DFT results

[DFT (r2SCAN)] InAu2ZnAl (P3m1): cell volume = 96.28 Å³, number of atoms in the cell = 5
[hybrid DFT (HSE06)] tetragonal Ca4O10Ti3 (I4/mmm, tetragonal): cell volume (34 atoms) = 400.6 Å³, volume per atom = 11.78 Å³
[hybrid DFT (HSE06)] hexagonal InSe2V (P-6m2, hexagonal): unit cell volume (4 atoms) = 85.02 Å³
[DFT (PBEsol)] rhombohedral Ba8HfO12Zr (R-3, rhombohedral): unit cell volume (hexagonal axes) = 1188 Å³, number of formula units Z = 3, volume per atom = 18.00 Å³
[MACE-MPA-0+D3(BJ) (machine-learned potential)] rhombohedral BaO8Se2Sr (R-3, rhombohedral): cell volume V (hexagonal axes) = 574.1 Å³, number of atoms in the cell = 36
[DFT (r2SCAN)] monoclinic CeP4Rh4Y3 (C2, monoclinic): unit cell volume (Z = 2) = 447.4 Å³
[hybrid DFT (HSE06)] triclinic Be5O24Si6Zn7 (P1, triclinic): conventional cell volume = 453.6 Å³, number of formula units Z = 1, volume per atom = 10.80 Å³
[DFT (r2SCAN)] cubic BiCaNa (F-43m, cubic): unit cell volume = 417.6 Å³, number of formula units Z = 4, volume per atom = 34.80 Å³
[DFT (PBEsol)] trigonal C2Mo3N3Ta2 (P3m1, trigonal): unit cell volume (10 atoms) = 103.3 Å³, volume per atom = 10.33 Å³
[B3LYP] orthorhombic Ga2InP2Sb (Imm2, orthorhombic): unit cell volume = 310.4 Å³, number of formula units Z = 2, volume per atom = 25.87 Å³
[DFT (r2SCAN)] AlB2-type YB2 (P6/mmm): unit cell volume (Z = 1) = 36.44 Å³, volume per atom = 12.15 Å³
[WC] tetragonal LaPdSi (I41md, tetragonal): volume of the unit cell (12 atoms) = 263.5 Å³, volume per atom = 21.96 Å³
[DFT (r2SCAN)] orthorhombic Bi3Ca (Pmma, orthorhombic): unit-cell volume = 255.5 Å³, number of formula units Z = 2
[DFT (r2SCAN)] BaSrRu2Te2O12 (C2): volume of the conventional unit cell = 533.3 Å³, number of formula units Z = 2, volume per atom = 14.81 Å³
[DFT (r2SCAN)] Mn2ZnGa (Fm-3m): unit-cell volume (Z = 4) = 227.0 Å³
[DFT (r2SCAN)] tetragonal Bi2La4MgO4 (I4/mmm, tetragonal): unit cell volume = 467.3 Å³, number of atoms in the cell = 22, volume per atom = 21.24 Å³
[rev-vdW-DF2] tetragonal H9In5 (I4mm, tetragonal): unit cell volume (28 atoms) = 464.8 Å³, volume per atom = 16.60 Å³
[rVV10] C16H11IS (P1): volume of the unit cell (29 atoms) = 326.8 Å³
[PET-OMAD-S (machine-learned potential)] tetragonal O4ScTa (I41/amd, tetragonal): unit cell volume = 311.0 Å³, number of atoms in the cell = 24
[r2SCAN+rVV10] tetragonal CuF2O2Pb2 (I4/mmm, tetragonal): cell volume (Z = 2) = 201.0 Å³
[DFT (r2SCAN)] tetragonal CuPd2 (I4/mmm, tetragonal): unit cell volume (6 atoms) = 82.92 Å³
[DFT (PBEsol)] beta-Ga2Se3 (Cc, monoclinic): unit cell volume = 489.1 Å³, number of formula units Z = 4, volume per atom = 24.46 Å³
[r2SCAN+U] CaBiCr2O6 (Pmn21): cell volume = 221.6 Å³, number of atoms in the cell = 20
[DFT (r2SCAN)] orthorhombic AlInPSb (Pmc21, orthorhombic): cell volume = 217.2 Å³, number of atoms in the cell = 8, volume per atom = 27.15 Å³
[DFT (r2SCAN)] rhombohedral BrLiO2Sr2 (R-3m, rhombohedral): unit cell volume (hexagonal axes) = 396.3 Å³, number of atoms in the cell = 18, volume per atom = 22.02 Å³
[DFT (PBEsol)] monoclinic CaO4Sr (C2/m, monoclinic): volume of the unit cell (12 atoms) = 163.4 Å³
[DFT (r2SCAN)] rhombohedral Al5AsP3Sb (R3m, rhombohedral): cell volume (hexagonal axes) = 678.9 Å³, number of atoms in the cell = 30, volume per atom = 22.63 Å³
[DFT (r2SCAN)] Cs7Cu2Bi3 (R-3m): cell volume V (hexagonal axes) = 1662 Å³, number of atoms in the cell = 36, volume per atom = 46.18 Å³
[DFT (PBE)] cubic CoHfSi (F-43m, cubic): unit cell volume = 193.7 Å³, number of formula units Z = 4
[r2SCAN+U+rVV10] tetragonal CoI6 (I41/a, tetragonal): unit cell volume = 1257 Å³, number of atoms in the cell = 28, volume per atom = 44.88 Å³
[r2SCAN+rVV10] monoclinic CuNbTe2 (P21/m, monoclinic): cell volume = 178.2 Å³, number of formula units Z = 2
[SevenNet-l3i5 (machine-learned potential)] orthorhombic MgNbPt2 (Cmmm, orthorhombic): cell volume (Z = 2) = 132.9 Å³, volume per atom = 16.62 Å³